DFT results

Ga5CuTi4 (space group P4/m, No. 83) by r2SCAN, harmonic, at constant volume -> C_V(298 K) from r2SCAN harmonic phonons 232 J/(mol K)
Ga2Ho (space group P6/mmm, No. 191), element: Ga by r2SCAN, harmonic, at constant volume -> C_V(298 K) from r2SCAN harmonic phonons 71.4 J/(mol K)
Ta2TiB4 (space group Immm, No. 71) by r2SCAN, harmonic, at constant volume -> C_V(298 K) from r2SCAN harmonic phonons 117.6 J/(mol K)
Hg2AgBS4 (space group I-42m, No. 121) by r2SCAN, harmonic, at constant volume -> C_V(298 K) from r2SCAN harmonic phonons 174.4 J/(mol K)
LaCuOSe (space group P4/nmm), element: Cu by r2SCAN, harmonic, at constant volume -> C_V(298 K) from r2SCAN harmonic phonons 91.6 J/(mol K)
AlYN2 (space group Pna21, No. 33) by r2SCAN, harmonic, at constant volume -> C_V(298 K) from r2SCAN harmonic phonons 71.2 J/(mol K)
TaSc2C2 (space group C2/c, No. 15) by r2SCAN, harmonic, at constant volume -> C_V(298 K) from r2SCAN harmonic phonons 96.5 J/(mol K)
PbTiO3 (space group P2/c) by r2SCAN, harmonic, at constant volume -> C_V(298 K) from r2SCAN harmonic phonons 99.0 J/(mol K); vs measured: PbTiO3 (macedonite, P4mm): heat capacity = 104.4 J/(mol K) (298.15 K)
Y2BC2 (space group I4/mmm, No. 139) by r2SCAN, harmonic, at constant volume -> C_V(298 K) from r2SCAN harmonic phonons 92.5 J/(mol K)
ZrCa2O4 (space group Pbam, No. 55) by r2SCAN, harmonic, at constant volume -> C_V(298 K) from r2SCAN harmonic phonons 139.3 J/(mol K)
BaThO3 (space group R3c) by r2SCAN+rVV10, harmonic, at constant volume -> C_V(298 K) from r2SCAN harmonic phonons 109.5 J/(mol K)
Ni4CuS8 (space group F-43m, No. 216) by r2SCAN, harmonic, at constant volume -> C_V(298 K) from r2SCAN harmonic phonons 283 J/(mol K)
Nb3HfC4 (space group Pm-3m, No. 221) by r2SCAN, harmonic, at constant volume -> C_V(298 K) from r2SCAN harmonic phonons 148.8 J/(mol K)
AlCd2CuS4 (space group Cm, No. 8) by r2SCAN, harmonic, at constant volume -> C_V(298 K) from r2SCAN harmonic phonons 180.0 J/(mol K)
PaCsO3 (space group Pm-3m, No. 221) by r2SCAN, harmonic, at constant volume -> C_V(298 K) from r2SCAN harmonic phonons 110.0 J/(mol K)
Al3ZnY2 (space group R-3m, No. 166) by r2SCAN, harmonic, at constant volume -> C_V(298 K) from r2SCAN harmonic phonons 138.6 J/(mol K)
Hf8C2O (space group C2/m, No. 12) by r2SCAN, harmonic, at constant volume -> C_V(298 K) from r2SCAN harmonic phonons 239 J/(mol K)
LiB2C5N (space group Pnma, No. 62) by r2SCAN+rVV10, harmonic, at constant volume -> C_V(298 K) from r2SCAN harmonic phonons 93.6 J/(mol K)
cubic antiperovskite Ca3SbN by r2SCAN, harmonic, at constant volume -> C_V(298 K) from r2SCAN harmonic phonons 113.0 J/(mol K)
Th6K7F31 (space group R3, No. 146) by r2SCAN, harmonic, at constant volume -> C_V(298 K) from r2SCAN harmonic phonons 986 J/(mol K)
layered TiLiO2 (space group R-3m, No. 166) by r2SCAN, harmonic, at constant volume -> C_V(298 K) from r2SCAN harmonic phonons 78.4 J/(mol K)
orthorhombic ZnGeN2 (space group Pna21, No. 33), element: N by r2SCAN, harmonic, at constant volume -> C_V(298 K) from r2SCAN harmonic phonons 70.4 J/(mol K)
ZnAcAsO (space group P4/nmm, No. 129) by r2SCAN, harmonic, at constant volume -> C_V(298 K) from r2SCAN harmonic phonons 91.6 J/(mol K)
FeGdB4 (space group Pbam, No. 55) by r2SCAN, harmonic, at constant volume -> C_V(298 K) from r2SCAN harmonic phonons 98.4 J/(mol K)
half-Heusler BiNiY by r2SCAN, harmonic, at constant volume -> C_V(298 K) from r2SCAN harmonic phonons 72.0 J/(mol K)
Al2AuCuTe4 (space group I-42m, No. 121), element: Cu by r2SCAN+rVV10, harmonic, at constant volume -> C_V(298 K) from r2SCAN harmonic phonons 188.0 J/(mol K)
MgCa3Te4 (space group Cmmm, No. 65) by r2SCAN+rVV10, harmonic, at constant volume -> C_V(298 K) from r2SCAN harmonic phonons 192.8 J/(mol K)
VSb (space group Cmcm, No. 63) by r2SCAN, harmonic, at constant volume -> C_V(298 K) from r2SCAN harmonic phonons 47.0 J/(mol K)
Ga4BeNiNa2As3 (space group R3m, No. 160) by r2SCAN, harmonic, at constant volume -> C_V(298 K) from r2SCAN harmonic phonons 253 J/(mol K)
ZnRh4Si2 (space group P4/mmm, No. 123) by r2SCAN, harmonic, at constant volume -> C_V(298 K) from r2SCAN harmonic phonons 157.5 J/(mol K)
IrOs11Si12 (space group P3, No. 143) by r2SCAN, harmonic, at constant volume -> C_V(298 K) from r2SCAN harmonic phonons 521 J/(mol K)
Ti2Si (space group P-62m, No. 189) by r2SCAN, harmonic, at constant volume -> C_V(298 K) from r2SCAN harmonic phonons 64.8 J/(mol K)